{"compound": "YOF", "space_group": "Pnma", "system": "interstitial H, in the growth that favours it most", "method": "r2SCAN with HSE06 band edges", "formation energy ΔE_f with the Fermi level at the center of the bandgap [eV]": 1.65}
{"compound": "YCuSnS₃", "space_group": "#11", "system": "free carriers (electrons)", "method": "HSE06 with spin–orbit coupling", "maximum PF/τ at room temperature [×10¹⁰ W/(m K² s)]": 10, "maximum PF/τ at 600 K [×10¹⁰ W/(m K² s)]": 27, "maximum PF/τ at 900 K [×10¹⁰ W/(m K² s)]": 44}